r²SCAN+rVV10 predicts that a (0 0 1)-oriented TiK2TeS2 surface in Cmcm has a surface energy of 0.35 J/m2.
DFT-PBEsol predicts that BeHgMnSe3 in Imm2 (on the lattice of BeHgCdSe3) has a density of states within about 0.2 eV of the Fermi level of 0.016 states/eV per atom and a largest spin moment on one atom of 4.291 μB.
r²SCAN+rVV10 predicts that the (101) surface of Rb2C6O4Br2·2H2O in P21/c (ending in Rb (out of RbC2O2H) over Br, half a plane of H, O, C, C2O2H (out of RbC2O2H), RbC2O2H, C, O, Br, 2 H, Br, O, C, RbC2O2H and RbC2O2H) has a surface energy of 0.25 J/m2.
DFT-r2SCAN gives Pd9HfY2 in P4/mmm a colour CIELAB (L*) of 80, a colour CIELAB (a*) of -1, a colour CIELAB (b*) of -4 and a colour CIELAB (C*) of 4.